Task: estimate the PET-OMat-S+D3(BJ) (machine-learned potential) result for Zn2SnGeP4 (I-4) (+1.2% shear strain between [100] and [001]).
Answer: energy difference ΔE with respect to the unstrained lattice 0.604 meV/atom and shear stress τ 0.743 GPa

Task: estimate the DFT (PBEsol) result for tetragonal Ba<sub>2</sub>BeN<sub>2</sub> (I4/mmm) (+0.75% uniaxial strain parallel to [100]).
Answer: energy difference ΔE with respect to the unstrained lattice 0.262 meV/atom and tension-positive uniaxial stress 0.640 GPa

Q: What does PET-OMat-S (machine-learned potential) give for BeAg2TiS4 (I-42m) (-2% uniaxial strain along [100])?
A: The energy difference ΔE with respect to the unstrained lattice is 0.923 meV/atom and the tension-positive uniaxial stress is -0.718 GPa.

Task: estimate the MACE-MPA-0 (machine-learned potential) result for KPdF6 (R-3m) (-3.6% uniaxial strain along [1-100], other dimensions held).
Answer: energy difference ΔE with respect to the unstrained lattice 1.218 meV/atom and tension-positive uniaxial stress -0.671 GPa

Q: What does optB88-vdW give for monoclinic HfSn<sub>2</sub>S<sub>5</sub>Se (Cm) (-1.5% uniaxial strain parallel to [001])?
A: The energy difference ΔE with respect to the unstrained lattice is 0.606 meV/atom and the tension-positive uniaxial stress is -0.570 GPa.

Task: estimate the PET-OMat-S (machine-learned potential) result for tetragonal MnFe<sub>3</sub>Co<sub>3</sub>Pt (P4mm) (biaxially strained by -2% in the (001) plane) (remark: not the ground state).
Answer: energy difference ΔE with respect to the unstrained lattice 4.165 meV/atom and average in-plane stress (σ<sub>xx</sub> + σ<sub>yy</sub>)/2 (tensile > 0) -3.067 GPa

Task: estimate the DFT-LDA result for tetragonal MgHgSe<sub>2</sub> (I-42d) (+1% uniaxial strain parallel to [001]).
Answer: energy difference ΔE with respect to the unstrained lattice 0.174 meV/atom and tension-positive uniaxial stress 0.220 GPa

Task: estimate the MACE-MPA-0 (machine-learned potential) result for orthorhombic Nb<sub>5</sub>Ni (Cmmm) (biaxially strained by -2% in the (001) plane).
Answer: energy difference ΔE with respect to the unstrained lattice 9.665 meV/atom and average in-plane stress (σ<sub>xx</sub> + σ<sub>yy</sub>)/2 (tensile > 0) -4.531 GPa

Task: estimate the MACE-MPA-0 (machine-learned potential) result for orthorhombic Cu<sub>2</sub>SnTe<sub>3</sub> (Cmc2<sub>1</sub>) (biaxially strained by +2% in the (001) plane, cell otherwise fixed).
Answer: energy difference ΔE with respect to the unstrained lattice 6.753 meV/atom and average in-plane stress (σ<sub>xx</sub> + σ<sub>yy</sub>)/2 (tensile > 0) 1.747 GPa

Q: What does EAM (force field) give for FeCo4Cu3 (Pmmm) (+2% biaxial strain in the (100) plane)?
A: The energy difference ΔE with respect to the unstrained lattice is 2.884 meV/atom and the average in-plane stress (σ<sub>xx</sub> + σ<sub>yy</sub>)/2 (tensile > 0) is 1.804 GPa.

Task: estimate the r²SCAN+D3(BJ) result for rhombohedral antimony telluride (sheared by +3.6% between the [11-20] and [0001] axes).
Answer: energy difference ΔE with respect to the unstrained lattice 2.691 meV/atom and shear stress τ 0.713 GPa

Task: estimate the PET-OMat-S (machine-learned potential) result for CdAl4SbAs3Se (Pm) (+2.25% biaxial strain in the (100) plane).
Answer: energy difference ΔE with respect to the unstrained lattice 9.735 meV/atom and average in-plane stress (σ<sub>xx</sub> + σ<sub>yy</sub>)/2 (tensile > 0) 2.618 GPa